Computed values

r2SCAN gives TlBa2AcF8 (I-4m2) a nearest neighbours (Ac–F) of 2.53 Å, a nearest neighbours (Ba–F) of 2.68 Å and a nearest neighbours (Tl–F) of 2.82 Å. r2SCAN+rVV10 gives Tl2BeSnTe4 (I-42m) a nearest neighbours (Be–Te) of 2.52 Å, a nearest neighbours (Sn–Te) of 2.76 Å and a nearest neighbours (Tl–Tl) of 3.40 Å. r2SCAN gives Na3Tm2YO6 (C2/m) a nearest neighbours (Tm–O) of 2.24 Å, a nearest neighbours (Y–O) of 2.28 Å and a nearest neighbours (Na–O) of 2.47 Å. r2SCAN+U gives CuNiPtO4 (Imma) a nearest neighbours (Cu–O) of 1.91 Å, a nearest neighbours (Pt–O) of 2.01 Å and a nearest neighbours (Ni–O) of 2.05 Å. r2SCAN gives ZrNi9Zn2 (R-3m) a nearest neighbours (Ni–Ni) of 2.31 Å, a nearest neighbours (Ni–Zn) of 2.70 Å and a nearest neighbours (Zr–Ni) of 2.71 Å. r2SCAN predicts that BaEu2PtO5 (P-4b2) has a nearest neighbours (Pt–O) of 1.99 Å, a nearest neighbours (Eu–O) of 2.27 Å and a nearest neighbours (Ba–O) of 2.95 Å. r2SCAN gives Hf2V3Rh (R-3m) a nearest neighbours (V–V) of 2.57 Å, a nearest neighbours (V–Rh) of 2.58 Å and a nearest neighbours (Hf–Rh) of 3.01 Å. r2SCAN predicts that TiP4 (C2/c) has a nearest neighbours (P–P) of 2.19 Å and a nearest neighbours (Ti–P) of 2.47 Å. r2SCAN+rVV10 gives BGSe (Pmn21) a nearest neighbours (Ga–Se) of 2.36 Å and a nearest neighbours (Ba–Se) of 3.50 Å. r2SCAN gives Na5LaW4O16 (I41/a) a nearest neighbours (W–O) of 1.76 Å, a nearest neighbours (Na–O) of 2.28 Å and a nearest neighbours (La–O) of 2.49 Å. r2SCAN gives Sr2MgIn (Cmcm) a nearest neighbours (Mg–In) of 2.97 Å and a nearest neighbours (Sr–In) of 3.54 Å. r2SCAN gives Y6PdSe5 (C2/m) a nearest neighbours (Y–Pd) of 2.79 Å and a nearest neighbours (Y–Se) of 2.89 Å.